Q: What does HSE06 give for monoclinic BaLaCdTaO6 in Cm, No. 8?
A: The computed minimum direct band gap is 5.32 eV, the computed fundamental gap including spin–orbit effects is 5.20 eV and the computed direct band gap with SOC is 5.27 eV.

Task: estimate the HSE06 result for trigonal PbBi2MgTi2O9 in P3c1, No. 158.
Answer: computed minimum direct band gap 3.76 eV, computed fundamental gap including spin–orbit effects 3.51 eV and ρ 7.76 g/cc